Crystal, Symmetry, Method, Magnetic moment [μB/atom]
WCo3, P-6m2, DFT-r2SCAN, 0.0